* Hf3O(11-20) (R-3c): r²SCAN E_vac − EF 3.76 eV
* SrPd2As2(001) (I4/mmm), terminated by a half layer of Sr over As: r²SCAN E_vac − EF 2.27 eV
* YNiSiN, (100) film, thickness: approx. 7 Å, indexing: ordered cell: r²SCAN E_vac − EF 3.59 eV
* HfCuSi2(111) (P4/nmm): PBEsol E_vac − EF 4.46 eV
* Sc3TaN4(201) (Cmmm): r²SCAN E_vac − EF 2.12 eV
* Zr2Co2In(110) (P4/mbm): r²SCAN E_vac − EF 4.03 eV
* HfSn2 (P6222), (0001) surface, ending in HfSn2 over HfSn2: r²SCAN E_vac − EF 4.01 eV
* PdRu2Nb4Te12(40-1) (C2/m): r2SCAN+rVV10 E_vac − EF 5.05 eV
* Hg3Te2Se (Imm2), (011) surface, ending in Te over Hg: r2SCAN+rVV10 E_vac − EF 4.10 eV
* famatinite-type Cu3AsSe4(001), terminated by a half layer of Cu over 2 Se: r²SCAN E_vac − EF 4.93 eV
* PaNi5(21-30) (P6/mmm): r²SCAN E_vac − EF 3.92 eV
* Ba2IrO3 (Immm), (010) surface, 8.0 Å film: HSE06 E_vac − EF 2.04 eV
* Ti5SnTe2(111) (I4/mcm): r2SCAN+rVV10 E_vac − EF 4.03 eV